First-principles data

Compound; Symmetry; Functional; Result
Cd(XeF2)(BF4)2; P21/c, monoclinic; r²SCAN+rVV10; "Cd 4d orbital occupancy per atom 10; cadmium 4d band centre (filled states only, valence band top at zero) -5.47 eV; B 2p orbital occupancy per atom 0.8; boron 2p band centre (filled states only, valence band top at zero) -5.45 eV; Xe 5p orbital occupancy per atom 4.6; xenon 5p band centre (filled states only, valence band top at zero) -2.02 eV"
SrCu2O2; I41/amd, tetragonal; DFT (r2SCAN); "Cu 3d orbital occupancy per atom 9.6; copper 3d band centre (filled states only, valence band top at zero) -1.78 eV; O 2p orbital occupancy per atom 5.3; oxygen 2p band centre (filled states only, valence band top at zero) -4.12 eV"
CaMn5Cl12; C2/m, monoclinic; r²SCAN+U+rVV10; "Mn 3d orbital occupancy per atom 5.2; manganese 3d band centre (filled states only, valence band top at zero) -2.78 eV; Cl 3p orbital occupancy per atom 5.6; chlorine 3p band centre (filled states only, valence band top at zero) -2.48 eV"
BiPoCl; P3m1, trigonal; r²SCAN+rVV10; "Bi 6s orbital occupancy per atom 2.0; bismuth 6s band centre (filled states only, valence band top at zero) -10.17 eV; Bi 6p orbital occupancy per atom 2.5; Po 6p orbital occupancy per atom 4.1; polonium 6p band centre (filled states only, valence band top at zero) -1.77 eV; Cl 3p orbital occupancy per atom 5.5"
Ti3PdPt2In2Al; Amm2, orthorhombic; DFT (r2SCAN); "Ti 3d orbital occupancy per atom 2.8; titanium 3d band centre (filled states only, Fermi level at zero) -2.05 eV; Pd 4d orbital occupancy per atom 9.3; palladium 4d band centre (filled states only, Fermi level at zero) -4.13 eV; Pt 5d orbital occupancy per atom 8.9; platinum 5d band centre (filled states only, Fermi level at zero) -4.07 eV"
Zr6IrGa2; P-62m; DFT (r2SCAN); "Ga 4p orbital occupancy per atom 2.5; gallium 4p band centre (filled states only, Fermi level at zero) -1.96 eV"
LaV2Ir2; I4/mmm; DFT (r2SCAN); "Ir 5d orbital occupancy per atom 7.9; iridium 5d band centre (filled states only, Fermi level at zero) -3.63 eV"
Y2Pt4Al3Sn; P-4m2, tetragonal; DFT (r2SCAN); "Y 4d orbital occupancy per atom 1.9; yttrium 4d band centre (filled states only, Fermi level at zero) -2.66 eV; Pt 5d orbital occupancy per atom 9.0; platinum 5d band centre (filled states only, Fermi level at zero) -4.01 eV; Al 3p orbital occupancy per atom 2.3; aluminum 3p band centre (filled states only, Fermi level at zero) -3.59 eV"
Ba2UF8; I4/mmm, tetragonal; r²SCAN+U; "F 2p orbital occupancy per atom 5.6; fluorine 2p band centre (filled states only, valence band top at zero) -4.33 eV"
ZrCoAs; Pnma, orthorhombic; DFT (r2SCAN); "As 4p orbital occupancy per atom 3.7; arsenic 4p band centre (filled states only, Fermi level at zero) -4.96 eV"
LaY2MgAu4; R-3m, rhombohedral; DFT (r2SCAN); "Au 5d orbital occupancy per atom 9.6; gold 5d band centre (filled states only, Fermi level at zero) -4.99 eV"
Sc2Ni3Rh3; Pmmm, orthorhombic; DFT (r2SCAN); "Sc 3d orbital occupancy per atom 1.9; scandium 3d band centre (filled states only, Fermi level at zero) -2.48 eV; Ni 3d orbital occupancy per atom 8.8; nickel 3d band centre (filled states only, Fermi level at zero) -1.74 eV; Rh 4d orbital occupancy per atom 8.4; rhodium 4d band centre (filled states only, Fermi level at zero) -2.49 eV"
Mg2PtAl6; P-3m1, trigonal; DFT (r2SCAN); "Pt 5d orbital occupancy per atom 9.1; platinum 5d band centre (filled states only, Fermi level at zero) -4.50 eV; Al 3p orbital occupancy per atom 2.4; aluminum 3p band centre (filled states only, Fermi level at zero) -3.95 eV"
Yb; Im-3m; DFT (r2SCAN); "Yb 5d orbital occupancy per atom 1.5; ytterbium 5d band centre (filled states only, Fermi level at zero) -1.16 eV; Yb 4f orbital occupancy per atom 13.8; ytterbium 4f band centre (filled states only, Fermi level at zero) -0.35 eV"
C4N5S3Cl3; P21/m, monoclinic; r²SCAN+rVV10; "Cl 3p orbital occupancy per atom 5.1; chlorine 3p band centre (filled states only, valence band top at zero) -3.10 eV"
K4TlAt5; I4/mmm, tetragonal; r²SCAN+rVV10; "K 3p orbital occupancy per atom 6.0; potassium 3p band centre (filled states only, valence band top at zero) -13.32 eV; Tl 6s orbital occupancy per atom 2.0; thallium 6s band centre (filled states only, valence band top at zero) -4.30 eV; Tl 6p orbital occupancy per atom 1.0; thallium 6p band centre (filled states only, valence band top at zero) -2.62 eV"
BaMgRhIn2; P4/mmm; DFT (r2SCAN); "In 5p orbital occupancy per atom 2.4; indium 5p band centre (filled states only, Fermi level at zero) -2.22 eV"
CoNiZnAl; P4mm, tetragonal; DFT (r2SCAN); "Al 3p orbital occupancy per atom 2.6; aluminum 3p band centre (filled states only, Fermi level at zero) -4.38 eV"
Co3(PO4)4; P21/c, monoclinic; r²SCAN+U; "Co 3d orbital occupancy per atom 6.7; cobalt 3d band centre (filled states only, valence band top at zero) -4.76 eV; P 3p orbital occupancy per atom 1.0; phosphorus 3p band centre (filled states only, valence band top at zero) -4.96 eV; O 2p orbital occupancy per atom 4.9; oxygen 2p band centre (filled states only, valence band top at zero) -2.93 eV"
MgHfRhZn; F-43m; DFT (r2SCAN); "Hf 5d orbital occupancy per atom 3.5; hafnium 5d band centre (filled states only, Fermi level at zero) -2.29 eV; Rh 4d orbital occupancy per atom 8.5; rhodium 4d band centre (filled states only, Fermi level at zero) -2.65 eV; Zn 3d orbital occupancy per atom 9.9; zinc 3d band centre (filled states only, Fermi level at zero) -7.54 eV"
C2H9NO6P2; P-1, triclinic; r²SCAN+rVV10; "C 2p orbital occupancy per atom 3.2; carbon 2p band centre (filled states only, valence band top at zero) -3.90 eV; H 1s orbital occupancy per atom 0.5; hydrogen 1s band centre (filled states only, valence band top at zero) -5.82 eV; P 3p orbital occupancy per atom 1.3; phosphorus 3p band centre (filled states only, valence band top at zero) -5.09 eV"
KPbYCl6; P-31c; r²SCAN+rVV10; "Cl 3p orbital occupancy per atom 5.5; chlorine 3p band centre (filled states only, valence band top at zero) -1.54 eV"
AgZn3Ga; Cmcm; DFT (r2SCAN); "Ag 4d orbital occupancy per atom 9.8; silver 4d band centre (filled states only, Fermi level at zero) -5.55 eV; Zn 3d orbital occupancy per atom 10; zinc 3d band centre (filled states only, Fermi level at zero) -8.00 eV; Ga 4s orbital occupancy per atom 1.5; gallium 4s band centre (filled states only, Fermi level at zero) -6.78 eV"
FeNi3; P-6m2, hexagonal; DFT (r2SCAN); "Fe 3d orbital occupancy per atom 6.7; iron 3d band centre (filled states only, Fermi level at zero) -2.89 eV; Ni 3d orbital occupancy per atom 8.8; nickel 3d band centre (filled states only, Fermi level at zero) -2.36 eV"
NbPt3Zn2; P4/mmm; DFT (r2SCAN); "Nb 4d orbital occupancy per atom 4.2; niobium 4d band centre (filled states only, Fermi level at zero) -2.78 eV; Pt 5d orbital occupancy per atom 9.1; platinum 5d band centre (filled states only, Fermi level at zero) -3.83 eV; Zn 3d orbital occupancy per atom 10; zinc 3d band centre (filled states only, Fermi level at zero) -7.58 eV"
MgCo3Ga2; P4/mmm, tetragonal; DFT (r2SCAN); "Co 3d orbital occupancy per atom 8.0; cobalt 3d band centre (filled states only, Fermi level at zero) -1.65 eV; Ga 4s orbital occupancy per atom 1.1; gallium 4s band centre (filled states only, Fermi level at zero) -7.32 eV; Ga 4p orbital occupancy per atom 2.5; gallium 4p band centre (filled states only, Fermi level at zero) -4.10 eV"
BaIn2Sb2; P63/mmc, hexagonal; r²SCAN+rVV10; "Ba 5p orbital occupancy per atom 6.0; barium 5p band centre (filled states only, Fermi level at zero) -14.47 eV; In 5s orbital occupancy per atom 1.2; indium 5s band centre (filled states only, Fermi level at zero) -6.30 eV; In 5p orbital occupancy per atom 1.9; Sb 5s orbital occupancy per atom 1.6"
C7H7CaNO6; C2/c, monoclinic; r²SCAN+rVV10; "H 1s orbital occupancy per atom 0.5; hydrogen 1s band centre (filled states only, valence band top at zero) -5.75 eV"
Ba3Cu2Si4; C2/m, monoclinic; DFT (r2SCAN); "Ba 5p orbital occupancy per atom 6.0; barium 5p band centre (filled states only, Fermi level at zero) -13.53 eV; Cu 3d orbital occupancy per atom 9.8; copper 3d band centre (filled states only, Fermi level at zero) -3.04 eV; Si 3p orbital occupancy per atom 3.5; silicon 3p band centre (filled states only, Fermi level at zero) -2.28 eV"
BaAg2S2; I4/mmm, tetragonal; DFT (r2SCAN); "Ag 4d orbital occupancy per atom 9.9; silver 4d band centre (filled states only, valence band top at zero) -3.48 eV; Ba 5p orbital occupancy per atom 6.0; barium 5p band centre (filled states only, valence band top at zero) -12.96 eV; S 3p orbital occupancy per atom 5.2; sulfur 3p band centre (filled states only, valence band top at zero) -2.35 eV"
ScInF4; C2/c; DFT (r2SCAN); "F 2p orbital occupancy per atom 5.6; fluorine 2p band centre (filled states only, valence band top at zero) -5.25 eV"
Rb2MnSeS2; C2/m, monoclinic; r²SCAN+rVV10; "S 3p orbital occupancy per atom 4.8; sulfur 3p band centre (filled states only, valence band top at zero) -2.52 eV"